compound  symmetry  theory  result
cubic La3Sn  Pm-3m, cubic  LDA  unit cell volume 117.3 Å³; number of formula units Z 1
orthorhombic Y2Au3Al5  Cmc21, orthorhombic  r2SCAN  unit cell volume (40 atoms) 756.8 Å³; volume per atom 18.92 Å³
TaVN2  P3m1  PET-OMat-S (machine-learned potential)  unit cell volume 48.38 Å³; number of formula units Z 1
Ag4NpO5  I4/m  r2SCAN  unit cell volume (20 atoms) 289.6 Å³
Fe3Co7  C2/m  r2SCAN  unit cell volume 224.6 Å³; number of atoms in the cell 20
tetragonal Tl2HgSe4  I-42d, tetragonal  r²SCAN+rVV10  unit cell volume (28 atoms) 888.4 Å³
tetragonal ordered GaP0.5Sb0.5  P-4m2, tetragonal  r2SCAN  unit cell volume (4 atoms) 97.62 Å³
cubic Ba3Si23  Pm-3n, cubic  r2SCAN  unit cell volume 1083 Å³; number of atoms in the cell 52
rhombohedral SrBiO3  R-3, rhombohedral  r²SCAN+D3(BJ)-ATM  unit cell volume (hexagonal axes, 30 atoms) 466.4 Å³
tetragonal NiAl2B2  P4/mbm, tetragonal  optB86b-vdW  unit cell volume (10 atoms) 97.79 Å³
hexagonal YZnSi  P63/mmc, hexagonal  r2SCAN  unit cell volume 117.2 Å³; number of atoms in the cell 6
ErVO4  I41/amd  PBEsol  unit cell volume 307.7 Å³; number of atoms in the cell 24
BaCdO2  Pnma  HSE06  unit cell volume 270.2 Å³; number of formula units Z 4
orthorhombic AuGa  Pnma, orthorhombic  MACE-MPA-0 (machine-learned potential)  unit cell volume (8 atoms) 149.1 Å³
monoclinic Ba5Mg  C2/m, monoclinic  r2SCAN  unit cell volume (Z = 2) 707.2 Å³
TiNiCuAl  P-3m1  r2SCAN  unit cell volume 107.7 Å³; number of atoms in the cell 8